## Sr3Au2Al4 in C2/m
DFT (r2SCAN) results
ρλ figure of merit along the worst transport axis: 25.8 ×10⁻¹⁶ Ω m²

## C₅H₁₆CdCl₂O₉P₂ in P-1
r2SCAN with spin–orbit coupling results
spin-orbit-induced spin splitting in the valence band: 0.00 meV
valence-band linear Rashba/Dresselhaus spin-splitting coefficient: 0.00 eV Å
magnitude of the conduction-band spin splitting: 0.00 meV
conduction-band spin-splitting constant α: 0.00 eV Å

## WMoTa₂C₃ in R3m
DFT (r2SCAN) results
density of electronic states g(E) within roughly 0.2 eV on either side of the Fermi level: 0.457 states/eV per atom

## ZnPt₂Pd₄ in C2/m
DFT (r2SCAN) results
elastic stiffness constant C11: 285 GPa
elastic stiffness constant C12: 185 GPa
elastic stiffness constant C13: 139 GPa
elastic stiffness constant C22: 248 GPa
elastic stiffness constant C23: 180 GPa
elastic stiffness constant C33: 274 GPa

## ditungsten boride in I4/mcm, (101) surface
DFT (r2SCAN) results
work function φ: 4.37 eV

## Pb₃SbCl₃ in P2₁/m
r2SCAN+rVV10 results
mean Bader atomic volume of lead: 27.7 Å^3
mean Bader atomic volume of antimony: 37.2 Å^3
mean Bader atomic volume of chlorine: 31.7 Å^3

## SnGa₂O₄ in Ama2
r2SCAN shifted to the HSE06 gap results
index of refraction along a at a wavelength of 589 nm: 2.00
n_b(589 nm): 1.97
refractive index along the c axis at 589 nm: 2.05

## Al₂ZnW in I-4m2, +2% biaxial strain in the (001) plane
SOGGA results
lowest optical phonon frequency at Γ (imaginary shown as negative): 141.7 cm-1

## ordered Mg₀.₈₇₅Zn₀.₁₂₅ in P-6m2, -1% uniaxial strain along [1-100]
DFT (PBEsol) results
volume: 21.0 Å^3/atom

## In4AlP3Bi2 in I-4m2
DFT (PBEsol) results
G_H: 22.83 GPa
E_Hill: 59.87 GPa
C11: 86.72 GPa
C12: 31.89 GPa
C13: 41.78 GPa
C33: 71.29 GPa

## FeOs3In12 in Amm2
rSCAN results
remark: doubtful: it includes the strain energy of another functional's geometry
mixing energy relative to OsIn₃ and FeIn₃ in the P42/mnm structure: 2.952 meV/atom

## ScZrPd14 in P4/mmm
DFT (r2SCAN) results
formation energy from the elements: -0.45 eV atom⁻¹

## ordered Ge₀.₅Si₀.₅O₂ in P3₁21, native O interstitial (Oᵢ), in the growth that favours it most
r2SCAN with HSE06 band edges results
defect formation enthalpy with the Fermi energy at midgap: 3.16 eV

## Mg₃Te₂I₂ in Pmn2₁
r2SCAN+rVV10 results
bulk modulus B: 20 GPa

## YPt3Ga2 in P63/mmc
DFT (r2SCAN) results
unscreened free-carrier plasma energy ħω_p: 5.28 eV
smallest principal value of unscreened ħω_p: 4.43 eV
energy of the lowest plasmon mode: 13.85 eV
LSPR quality factor −ε′/ε″ (λ = 633 nm): 0.44
solar energy absorption of an opaque layer: 40 %
light transmittance τ_v of a 10 nm layer: 44 %

## ordered Hf₀.₅Zr₀.₅Co₂ in F-43m
DFT (r2SCAN) results
formation energy from the elements: -0.24 eV atom⁻¹

## P6₃/mcm Ti₅Si₃(10-10) on top of Pm-3m VRh₃(110)
r2SCAN+rVV10 results
interfacial work of separation: 5.60 J/m2
shortest interatomic distance across the interface: 2.31 Å
contact potential: -0.32 eV

## CdPbCaF₆ in P-3m1
G0W0@r2SCAN (with r2SCAN's spin-orbit coupling added) results
theoretical E_g^dir (G0W0+SOC): 6.60 eV
theoretical direct QP gap minus fundamental QP gap (G_0W_0, SOC included): 0.55 eV

## Y₄GeSbSe₂ in P2/m
r2SCAN+rVV10 results
density of states at the Fermi level with spin-orbit coupling: 0.23 per eV per atom

## ordered SrHf₀.₂₅Zr₀.₇₅O₃ in P-1
DFT (r2SCAN) results
elastic stiffness constant C24: 0.8 GPa
elastic stiffness constant C25: 0.1 GPa
elastic stiffness constant C26: 0.1 GPa
elastic stiffness constant C34: 1.1 GPa
elastic stiffness constant C35: 0.1 GPa
elastic stiffness constant C36: 0.2 GPa

## Sr2MgAu3Sn4 in P-4m2
DFT (r2SCAN) results
unscreened free-carrier plasma energy ħω_p: 4.37 eV
smallest principal value of unscreened ħω_p: 3.55 eV
energy of the lowest plasmon mode: 12.11 eV
solar energy absorption of an opaque layer: 43 %
light transmittance τ_v of a 10 nm layer: 29 %
energy width ΔE of the hyperbolic window: 0.00 eV

## Na₂BO₃H in Pnma, holes
HSE06 with spin–orbit coupling results
maximum power factor divided by relaxation time at 300 K: 17 ×10¹⁰ W/(m K² s)
maximum power factor divided by relaxation time at 600 K: 25 ×10¹⁰ W/(m K² s)
maximum power factor divided by relaxation time at 900 K: 26 ×10¹⁰ W/(m K² s)

## La₂SrSe₄ in I-42d
r2SCAN and r2SCAN+rVV10 results
remark: signs depend on the cell's orientation
r41 Pockels coefficient: -1.05 pm/V
r63 Pockels coefficient: -0.46 pm/V

## In₂Pt₃Ge in Cmcm
DFT (r2SCAN) results
density of states at the Fermi level: 0.32 per eV per atom

## C₂₀H₂₄CoN₁₄O₄ in P-1
r2SCAN+rVV10 shifted to the HSE06 gap results
refractive index at 589 nm in a direction 31° from the b axis: 1.55
n (λ = 589 nm, E at 37° to a): 1.71
refractive index at 589 nm at 13° to the c axis: 1.80

## ordered AlSb₀.₅P₀.₅ in P-4m2, electrons
r2SCAN with spin–orbit coupling results
remark: The undoped crystal's own electrons and holes change the coefficient by 10 μV/K or more up to 10¹⁸ per cm³ at 900 K, and the second set's often at heavier doping and lower temperature too. Those values hang on the gap, and on giving electrons and holes the same relaxation time. r2SCAN usually makes a gap too narrow. HSE06 gives these bands a gap of 1.05 eV
thermopower S with 1e+18 carriers/cm³ at 900 K: -465 μV/K
thermopower S with 1e+19 carriers/cm³ at 900 K: -346 μV/K
thermopower S with 1e+20 carriers/cm³ at 900 K: -169 μV/K

## W₂NdRbO₈ in C2/c, (20-1) surface, O (out of 3 O) termination above 2 O (out of 3 O), W, O, RbNd, O, W, 3 O, 3 O and W
DFT (r2SCAN) results
remark: 4f levels left out
theoretical band gap at the surface: 4.09 eV

## Y3Co2Ge3 in Cmcm
DFT (r2SCAN) results
logarithmic derivative of the magnetic moment with respect to volume: 1.44
B: 97.4 GPa

## Sr₃Ge₂As₄ in P2₁/c, (10-1) surface, Ge termination above GeAs
r2SCAN+rVV10 results
surface energy: 0.60 J/m2

## B₂SeS₂ in I4₁md
DFT (r2SCAN) results
boron 2p occupation number per atom: 2.3
selenium 4p occupation number per atom: 4.3
occupied Se 4p band center relative to the valence band maximum: -2.49 eV
sulfur 3p occupation number per atom: 4.1
occupied S 3p band center relative to the valence band maximum: -4.63 eV

## Co₄YBaP₄ in P4/mmm
r2SCAN with spin–orbit coupling results
anisotropy constant K: -0.51 MJ/m³
MAE: -0.13 meV per magnetic atom
spin magnetisation: 0.23 T

## InHg₇S₆Cl₅ in P-1, on the r2SCAN+rVV10 structure
CAM-B3LYP results
theoretical E_g: 5.16 eV
measured: InHg7S6Cl5 (triclinic): band gap 2.54 eV